{"formula": "Y2CrAuC", "sg": "P4/mmm", "xc": "DFT (r2SCAN)", "colour CIELAB (L*)": 71, "colour CIELAB (a*)": 5, "colour CIELAB (b*)": 0.00, "colour CIELAB (C*)": 5}